Computed values

We ran PBE+U on Cr5Tl7O12 (space group C2/m, monoclinic) (remark: another spin order may be lower) and found that its total spin moment is 15.00 μB per formula unit. We ran r²SCAN+rVV10 on LiNbCl6 (space group R-3, rhombohedral) and found that its total spin moment is 0.00 μB per formula unit. We ran r²SCAN+rVV10 on Zr2OSe3 (space group P-3m1) and found that its total spin moment is 0.00 μB per formula unit. We ran GGA-PBEsol on Fe2CoGe (space group F-43m, cubic) and found that its total spin moment is 4.99 μB per formula unit. We ran r²SCAN+U on Sr2CrO4 (space group P21/m, monoclinic) and found that its total spin moment is 0.00 μB per formula unit. When Na8Al6HSi6O26F (space group P1, triclinic) is calculated with r²SCAN, the total spin moment is 0.00 μB per formula unit. When Sc2NiZn (space group Fm-3m, cubic) is calculated with r²SCAN, the total spin moment is 0.00 μB per formula unit. We ran GGA-PBE on KBa3Cr8As8 (space group P-1) and found that its total spin moment is 0.00 μB per formula unit. When tetragonal Nb5Ge3 is calculated with r²SCAN, the total spin moment is 0.00 μB per formula unit. We ran GGA-PBE on hauerite (MnS2) (space group Pa-3) (remark: in its own antiferromagnetic order) and found that its total spin moment is 0.00 μB per formula unit. We ran r²SCAN on LaMg2CrN4 (space group Pmn21, orthorhombic) and found that its total spin moment is 1.00 μB per formula unit. When Co3NiO6 (space group R3, rhombohedral) is calculated with GGA-PBE (remark: another spin order may be lower), the total spin moment is 1.0 μB per formula unit.